DFT results

Formula  Symmetry  Theory  Saturation magnetisation μ_0M_s [T]  DOS spin polarization at E$_F$ [%]
ordered MnCoNiIn$_{0.5}$Ga$_{0.5}$  P$\bar{4}$m2, tetragonal  r2SCAN  1.18  46